Computed values

Task: estimate the vdW-DF-C09 result for YCl3 [P63/m] (at 3 GPa).
Answer: electron band mass 1.01 m_e

Task: estimate the r²SCAN result for InScAl2N4 [P4mm] (remark: doubtful).
Answer: electron band mass 0.33 m_e

Task: estimate the r²SCAN+rVV10 result for Tl4V2O7 (thallium pyrovanadate) [R-3m].
Answer: electron band mass 1.23 m_e

Task: estimate the GGA-PBEsol result for AgLiCl2 [P4/mmm].
Answer: electron band mass 0.29 m_e

Q: What does GGA-PBEsol give for antifluorite dilithium selenide [Fm-3m] (at 6 GPa)?
A: The electron band mass is 0.35 m_e.

Task: estimate the PBE+D3(BJ) result for PbBi2Nb2O9 (lead bismuth niobate) [I4/mmm].
Answer: electron band mass 0.44 m_e

Q: What does WC give for GaInN2 [R-3m]?
A: The electron band mass is 0.28 m_e.

Q: What does r²SCAN+rVV10 give for VO(AsO4) (vanadyl arsenate) [P4/n]?
A: The electron band mass is 8.51 m_e.

Task: estimate the LDA result for zinc-blende cadmium monosulfide.
Answer: electron band mass 0.12 m_e
Experimentally, CdS (phase not stated) has an electron mass of 0.204 m_e (300 K, zincblende and wurtzite not distinguished).

Q: What does GGA-PBEsol give for LiI (lithium iodide) [Fm-3m] (-0.75% biaxial strain in the (001) plane) (remark: doubtful)?
A: The electron band mass is 0.56 m_e.

Q: What does revTPSS give for Zn2CaN2 [P-3m1]?
A: The electron band mass is 0.10 m_e.

Q: What does GGA-PBE give for hexagonal trilithium antimonide?
A: The electron band mass is 0.29 m_e.

Q: What does r²SCAN give for ZnO (zinc monoxide) [F-43m]?
A: The electron band mass is 0.18 m_e.
As measured, ZnO (P63mc) has an electron mass of 0.28 m_e (density-of-states).

Q: What does LAK give for rock-salt magnesium monoxide (-2.4% biaxial strain in the (111) plane)?
A: The electron band mass is 0.38 m_e.

Task: estimate the r²SCAN+rVV10 result for Sb8Se5S7 [Pm].
Answer: electron band mass 0.37 m_e

Q: What does GLLB-SC give for AlB3N4 [Cm]?
A: The electron band mass is 0.51 m_e.